Computed values

When In6N2P3As (P3m1) is calculated with r2SCAN, the incompressibility is 77 GPa.
We ran r2SCAN on Sc3Mg3PtSi2 (P-62m) and found that its stiffness coefficient c11 is 155 GPa, its stiffness coefficient c12 is 46.2 GPa, its stiffness coefficient c13 is 65.0 GPa, its stiffness coefficient c33 is 141 GPa and its stiffness coefficient c44 is 78.9 GPa.
We ran Boltzmann equation in r²SCAN+U on Cu2NiTeO6 (I2_12_12_1) and found that its off-diagonal share of the phonon thermal conductivity at room temperature in an r2SCAN+U BTE calculation is 53.23 % and its mean relative phonon linewidth at room temperature (BTE, r2SCAN+U) is 7.68 %.
We ran r2SCAN on Y3Pd2PtIn3 (P-62m) and found that its ρλ along the worst axis is 22.5 ×10⁻¹⁶ Ω m².